Computed values

When SnCSi2O8 (space group Pmmm) is calculated with DFT-LDA, the volume of the conventional unit cell is 103.3 Å³ and the number of atoms in the cell is 12.

When Sc2Pd2ZnAu (space group Amm2, #38) is calculated with r2SCAN+SOC, the unit cell volume is 204.4 Å³ and the number of formula units Z is 2.

We ran r²SCAN on Sc5As4Te (space group R-3m) and found that its conventional cell volume (hexagonal axes) is 643.8 Å³ and its number of formula units Z is 3.

We ran MACE-MPA-0+D3(BJ) (machine-learned potential) on tetragonal LiYO2 (space group I41/amd) and found that its conventional cell volume (Z = 4) is 197.9 Å³.

When BaPdAs2 (space group Cmcm, #63) is calculated with r²SCAN, the unit cell volume is 377.9 Å³ and the number of formula units Z is 4.

We ran r2SCAN+rVV10 on Cs8K8Pb15RhCl48 (space group P-1, #2) and found that its cell volume V (Z = 1) is 2567 Å³.

When Ga4NPAs2 (space group Amm2, #38) is calculated with PET-OMat-S (machine-learned potential), the volume of the unit cell (16 atoms) is 315.4 Å³.

We ran PET-OMAD-S (machine-learned potential) on Sr2N2Cl (space group C2/c, #15) and found that its unit cell volume is 385.5 Å³ and its number of formula units Z is 4.